PET-OMAD-S (machine-learned potential) predicts that rhombohedral phosphorus (P) has a lowest ω_opt(Γ) (< 0 if imaginary) of 237.2 cm-1, a mean coefficient of linear thermal expansion at T = 300 K of 17.83 10⁻⁶/K, a Gruneisen gamma at 300 K of 1.470, a molar heat capacity at constant pressure and 300 K of 22.07 J/(mol K) and an entropy S at T = 298.15 K of 21.37 J/(mol K). When P (cubic) is measured, the linear thermal expansion coefficient is 125 10⁻⁶/K (293 to 313 K). When P (white phosphorus, I-43m) is measured, the Grüneisen parameter is 1.28 (derived from expansion, compressibility and heat capacity). When P (yellow (white), I-43m) is measured, the standard entropy is 41 J/(mol K) (298 K). When P (yellow, I-43m) is measured, the heat capacity is 22.9 J/(mol K) (298 K, constant value fitted over 272-317 K).